DFT results

crystal	symmetry	theory	Re(ε) at 633 nm	ε2 at 633 nm
monoclinic ZrRh2	C2/m	r²SCAN	5.8	24